Crystal  Space group  Functional  Result
CuSn6Sr2  Amm2  r2SCAN  energy above the convex hull 38 meV atom⁻¹; E_coh 3.38 eV per atom; electronic density of states at the Fermi level N(E_F) 0.36 per eV per atom; Sommerfeld parameter γ from the bare DOS at E_F 7.65 mJ/(mol K²); calculated density 6.18 g cm⁻³; ΔH_f (incl. SOC) -0.371 eV per atom
I6Ni2Rh  C2/m  r2SCAN+U+rVV10  energy above the convex hull 58 meV atom⁻¹; electronic density of states at the Fermi level N(E_F) 0.17 per eV per atom; Sommerfeld parameter γ from the bare DOS at E_F 3.69 mJ/(mol K²); calculated density 6.09 g cm⁻³; ΔH_f (incl. SOC) -0.226 eV per atom